[DFT (r2SCAN)] In1 Pt2 Y1 (#194), (0001) surface plane, terminated by a half-occupied layer of In, with Pt beneath: displacement of surface indium atoms away from the middle of the slab = 0.06 Å
[r2SCAN+rVV10] magnesium telluride (MgTe) (#136), (100) surface plane, Mg-terminated, with Te beneath: displacement of surface magnesium atoms away from the middle of the slab = -0.90 Å
[DFT (r2SCAN)] monoclinic yttria (#12), (010) surface plane, Y2O3-terminated, with Y2O3 beneath: displacement of surface yttrium atoms away from the middle of the slab = -0.12 Å
[DFT (r2SCAN)] O9 Si3 Sn1 Sr1 (#188), (11-20) surface plane, SiO2-terminated, with O beneath: displacement of surface oxygen atoms away from the middle of the slab = -0.13 Å, displacement of surface silicon atoms away from the middle of the slab = -0.59 Å
[r2SCAN+U] monoclinic cobalt metagermanate, (110) surface plane, O-terminated, with Co beneath: displacement of surface oxygen atoms away from the middle of the slab = 0.01 Å
[DFT (r2SCAN)] B2 C1 Mn2 Y2 (#12), (001) surface plane, Y-terminated, with B beneath: displacement of surface yttrium atoms away from the middle of the slab = -0.05 Å
[DFT (r2SCAN)] Zn2SiO4-III (Pnma), (100) surface, ending in Zn2O2 over O: displacement of surface zinc atoms away from the middle of the slab = -0.34 Å, displacement of surface oxygen atoms away from the middle of the slab = -0.13 Å
[DFT (r2SCAN)] S5 Sc5 Si1 (#12), (001) surface plane, terminated by a half-occupied layer of S, with ScS beneath: displacement of surface sulfur atoms away from the middle of the slab = -0.03 Å
[r2SCAN+U] clinopyroxene CaCoSi2O6, (110) surface plane, O-terminated, with Co, O and Si beneath: displacement of surface oxygen atoms away from the middle of the slab = 0.01 Å
[DFT (r2SCAN)] Ba6In2O (Fm-3m), (111) surface, ending in Ba3In over O: displacement of surface barium atoms away from the middle of the slab = 0.03 Å, displacement of surface indium atoms away from the middle of the slab = -0.40 Å
[DFT (r2SCAN)] Ag1 Sr1 (#62), (001) surface plane, terminated by a half-occupied layer of Ag1 Sr1, with Ag1 Sr1, Ag1 Sr1, Ag1 Sr1 and Ag1 Sr1 beneath: displacement of surface silver atoms away from the middle of the slab = -0.28 Å, displacement of surface strontium atoms away from the middle of the slab = -0.05 Å
[r2SCAN+U] Th2S3-type titanium sesquioxide, (101) surface plane, O-terminated, with O and TiO beneath: displacement of surface oxygen atoms away from the middle of the slab = -0.06 Å
[DFT (r2SCAN)] samsonite (Ag4MnSb2S6), (001) surface plane, S-terminated, with Sb beneath: displacement of surface sulfur atoms away from the middle of the slab = 0.25 Å
[DFT (r2SCAN)] Mg1 O3 Sn2 (#62), (100) surface plane, O-terminated, with MgSn and Sn beneath: displacement of surface oxygen atoms away from the middle of the slab = -0.25 Å
[DFT (r2SCAN)] As1 Co1 La1 N1 (#129), (101) surface plane, La-terminated, with Co beneath: displacement of surface lanthanum atoms away from the middle of the slab = -0.32 Å
[DFT (r2SCAN)] BaNi2Al5 (Immm), (100) surface, ending in BaNi2Al5 over BaNi2Al5: displacement of surface barium atoms away from the middle of the slab = 0.33 Å, displacement of surface nickel atoms away from the middle of the slab = -0.14 Å
[DFT (r2SCAN)] γ-lithium iodate, (100) surface plane, Li-terminated, with O beneath: displacement of surface lithium atoms away from the middle of the slab = -0.40 Å
[DFT (r2SCAN)] ordered Sr0.8Ca0.2O (#87), (001) surface plane, Sr4CaO5-terminated, with Sr4CaO5 beneath: displacement of surface oxygen atoms away from the middle of the slab = -0.09 Å, displacement of surface strontium atoms away from the middle of the slab = -0.01 Å, displacement of surface calcium atoms away from the middle of the slab = -0.16 Å
[r2SCAN+rVV10] Cd3 Sb3 Tl2 (#12), (20-1) surface plane, Tl-terminated, with Cd beneath: displacement of surface thallium atoms away from the middle of the slab = -0.43 Å
[r2SCAN+rVV10] rock-salt ScBi (Fm-3m), (100) surface, ending in ScBi over ScBi: displacement of surface scandium atoms away from the middle of the slab = -0.14 Å, displacement of surface bismuth atoms away from the middle of the slab = 0.15 Å
[r2SCAN+U] B1 Fe1 Mn1 O4 (#62), (010) surface plane, B1 Fe1 Mn1 O4-terminated, with B1 Fe1 Mn1 O4 beneath: displacement of surface manganese atoms away from the middle of the slab = -0.14 Å, displacement of surface iron atoms away from the middle of the slab = -0.20 Å, displacement of surface boron atoms away from the middle of the slab = -0.15 Å
[DFT (r2SCAN)] Mg2 Pd1 Pt2 Sc2 Zn1 (#115), (112) surface plane, Mg2 Pd1 Pt2 Sc2 Zn1-terminated, with Mg2 Pd1 Pt2 Sc2 Zn1 beneath: displacement of surface magnesium atoms away from the middle of the slab = 0.10 Å, displacement of surface palladium atoms away from the middle of the slab = -0.10 Å, displacement of surface platinum atoms away from the middle of the slab = -0.21 Å, displacement of surface zinc atoms away from the middle of the slab = -0.06 Å
[DFT (r2SCAN)] Cr2 O8 Rb1 Sc1 (#164), (0001) surface plane, terminated by a half-occupied layer of Rb, with O beneath: displacement of surface rubidium atoms away from the middle of the slab = -0.22 Å
[DFT (r2SCAN)] Hf4C3N (R-3m), (01-18) surface, ending in Hf4C3N over Hf4C3N: displacement of surface carbon atoms away from the middle of the slab = 0.00 Å, displacement of surface nitrogen atoms away from the middle of the slab = -0.07 Å
[r2SCAN+rVV10] β-platinum diiodide, (100) surface plane, I-terminated, with Pt, I and I beneath: displacement of surface iodine atoms away from the middle of the slab = 0.64 Å
[DFT (r2SCAN)] MgCu2-type TmAl2, (100) surface plane, terminated by a half-occupied layer of Al, with Tm beneath: displacement of surface aluminum atoms away from the middle of the slab = -0.09 Å
[DFT (r2SCAN)] CuTi2S4 (R-3m), (0001) surface, ending in half a plane of Ti over Cu and 3 S: displacement of surface titanium atoms away from the middle of the slab = -0.42 Å
[DFT (r2SCAN)] potassium aurate (KAuO2) (#47), (010) surface plane, terminated by a half-occupied layer of K, with AuO2 beneath: displacement of surface potassium atoms away from the middle of the slab = -0.33 Å
[DFT (r2SCAN)] La1 Mg1 Ni4 (#216), (100) surface plane, terminated by a half-occupied layer of La, with 2 Ni beneath: displacement of surface lanthanum atoms away from the middle of the slab = -0.12 Å
[DFT (r2SCAN)] Ca2 Ga3 Pt2 Sn1 (#8), (010) surface plane, Ca2 Ga3 Pt2 Sn1-terminated, with Ca2 Ga3 Pt2 Sn1 beneath: displacement of surface calcium atoms away from the middle of the slab = 0.04 Å, displacement of surface platinum atoms away from the middle of the slab = -0.15 Å, displacement of surface gallium atoms away from the middle of the slab = 0.01 Å, displacement of surface tin atoms away from the middle of the slab = 0.24 Å
[r2SCAN+U] Ba2YFe3O8 (P4/mmm), (103) surface, ending in half a plane of O over O and O: displacement of surface oxygen atoms away from the middle of the slab = 0.12 Å